Compound  Symmetry  Case  Method  Remark  Result
Ca₂ZnAl₂  C2/m  -  r²SCAN  metallic, and in good metals electrons carry most of the heat  Pugh's ratio B/G 1.64; longitudinal wave velocity 5.51 km s⁻¹; shear sound velocity 3.19 km s⁻¹; average sound velocity 3.55 km s⁻¹; Debye temperature θD 365 K; κL,min 0.79 W/mK
β-gallium oxide  -  zinc–germanium defect pair (Zn_{Ga}–Ge_{Ga})  HSE  -  (2+/+) defect level above the top of the valence band 0.29 eV; (2+/+) defect level below the bottom of the conduction band 3.90 eV; (+/0) defect level above the top of the valence band 0.71 eV; (+/0) defect level below the bottom of the conduction band 3.48 eV
Mg₂Ag₉Sn  P4/mmm  -  r²SCAN  -  wavelength of the reflectance dip 470 nm; R_min at the reflectivity dip 59 %
Nb₂O₂(SO₄)₃  Pna2₁  fluorine dopant on an oxygen site (F_{O}), 4a position with (x, y, z) = (0.12, 0.65, 0.23)  r2SCAN with HSE06 band edges  -  emission linewidth at 300 K for hole capture by the 0 charge state 0.80 eV
GdMg  P4/mmm  -  r²SCAN  -  main component Vzz of the EFG tensor at Gd 2.35 ×10²¹ V/m²; ηQ(Gd) 0.00; unsigned quadrupole coupling constant (QCC) of Gd 72.0 MHz; highest-frequency Gd NQR line 36.0 MHz; main component Vzz of the EFG tensor at Mg -0.15 ×10²¹ V/m²; ηQ(Mg) 0.00
Au3CuSn3  R-3  -  HSE  -  mean atomic volume 22.1 Å³ per atom
Pr₃WO₆Cl₃  P6₃/m  -  HSE  -  electronic contribution to the dielectric constant 4.28; refraction index 2.07; optical anisotropy Δn 0.087; normal-incidence reflectance below the band gap 0.121; αe 25.6 Å³ per formula unit
Sr₃W₂O₉  C2/c  CB electrons  HSE06 + SOC  -  (PF/τ)_max (300 K) 4.1 ×10¹⁰ W/(m K² s); (PF/τ)_max (600 K) 12 ×10¹⁰ W/(m K² s); (PF/τ)_max (900 K) 22 ×10¹⁰ W/(m K² s)